Within r2SCAN, half-Heusler zirconium nickel tin [F4̄3m] is found to have a volume of the unit cell (12 atoms) of 228.6 Å³. Within r2SCAN, KNaPdC₂ [P3m1] is found to have a unit cell volume (Z = 1) of 106.8 Å³ and a volume per atom of 21.35 Å³. Within rev-vdW-DF2, LuYSbS [R3m] is found to have a cell volume V (hexagonal axes) of 288.7 Å³, a number of formula units Z of 3 and a volume per atom of 24.06 Å³. TaCo₄Ge₅ [P4/mmm] was studied in HSE06, where its volume of the unit cell (10 atoms) equals 131.1 Å³. Within PBE, AgCoGaO3 [Pmn21] is found to have a volume of the unit cell of 144.2 Å³, a number of formula units Z of 2 and a volume per atom of 12.01 Å³. Within MACE-MPA-0 (machine-learned potential), B5AlN6 [R3] is found to have a cell volume (hexagonal axes) of 236.9 Å³ and a number of atoms in the cell of 36. Within PET-OMAD-S (machine-learned potential), PbCdSSe [R3m] is found to have a volume of the conventional unit cell (hexagonal axes, 12 atoms) of 367.3 Å³. Within PBE, Li₄YScSi₃ [Pm] is found to have a volume of the unit cell of 152.2 Å³ and a number of formula units Z of 1. Within PBEsol, Hf₂Pt₃Al [R3̄m] is found to have a volume of the conventional unit cell (hexagonal axes, Z = 3) of 298.2 Å³ and a volume per atom of 16.57 Å³. Within r2SCAN+rVV10, Na₃PuCl₈ [P2] is found to have a unit cell volume (12 atoms) of 336.6 Å³. HfSn₂GeO₈ [P2/m] was studied in SevenNet-l3i5 (machine-learned potential), where its volume of the conventional unit cell (12 atoms) equals 143.2 Å³. Within PET-OMAD-S (machine-learned potential), diamond cubic Si [Fd-3m] is found to have a unit-cell volume of 160.4 Å³, a number of atoms in the cell of 8 and a volume per atom of 20.05 Å³. antiperovskite Mn₃PdN [Pm3̄m] was studied in PBEsol (remark: not the ground state), where its volume of the conventional unit cell (Z = 1) equals 57.39 Å³. Within r2SCAN, CaPbN₂ [R3̄m] is found to have a volume of the conventional unit cell (hexagonal axes) of 172.2 Å³ and a number of atoms in the cell of 12. Within PBEsol, CdPb₅S₂Se₄ [P1] (remark: doubtful: two programs disagree under PBEsol) is found to have a volume of the conventional unit cell of 320.7 Å³ and a number of formula units Z of 1. Within r2SCANh, SrHg16Cd15O32 [C2/m] is found to have a volume of the conventional unit cell (Z = 2) of 2086 Å³. Within PET-OMAD-S+D3(BJ) (machine-learned potential), orthorhombic perovskite potassium niobium oxide is found to have a unit-cell volume of 125.7 Å³ and a number of atoms in the cell of 10. Within LDA, KUCuSe₃ [Cmcm] is found to have a unit cell volume (Z = 4) of 578.3 Å³. Within PBE0, Sr4CdO5 [I4/m] is found to have a unit cell volume (Z = 2) of 324.2 Å³ and a volume per atom of 16.21 Å³. Within rev-vdW-DF2, VReSe₂Te₂ [P6̄m2] is found to have a volume of the unit cell (6 atoms) of 137.1 Å³. GaSeO [P1] was studied in r2SCAN, where its unit cell volume (6 atoms) equals 100.6 Å³. Within r2SCAN, GaAl₅As₅Sb [P3m1] is found to have a volume of the unit cell (12 atoms) of 286.7 Å³. Ba₂SrPbTe₄ [P2/m] was studied in PBEsol, where its cell volume V (Z = 1) equals 305.9 Å³. Within PBEsol, Y₂FeNiGe₄ [Amm2] is found to have a cell volume of 277.6 Å³, a number of formula units Z of 2 and a volume per atom of 17.35 Å³. TiZr₂Ru₄Ge₂Si₂ [Immm] was studied in r2SCAN+D3(BJ), where its volume of the unit cell equals 341.6 Å³ and its number of atoms in the cell equals 22. Ti₂Ni₃Pd₃ [C222] was studied in PET-OMat-S (machine-learned potential), where its unit cell volume (Z = 2) equals 216.5 Å³. Within r2SCAN+rVV10, PtIrBr₇ [C222₁] is found to have a unit cell volume (36 atoms) of 943.9 Å³ and a volume per atom of 26.22 Å³. Within PBEsol, Zr₂V₂CN₃ [Cmmm] is found to have a cell volume of 168.6 Å³ and a number of formula units Z of 2. RbNa₅As₂ [P3m1] was studied in AM05, where its volume of the conventional unit cell (8 atoms) equals 231.5 Å³. TaTi₅C₄ [P3m1] was studied in r2SCAN, where its conventional cell volume equals 124.4 Å³, its number of formula units Z equals 1 and its volume per atom equals 12.44 Å³. Na3Tl5Sb [P63/mcm] was studied in r2SCAN, where its volume of the conventional unit cell equals 505.3 Å³, its number of formula units Z equals 2 and its volume per atom equals 28.07 Å³. Sn₅Ge₄C [R3m] was studied in PBE, where its unit cell volume (hexagonal axes) equals 835.5 Å³ and its number of atoms in the cell equals 30.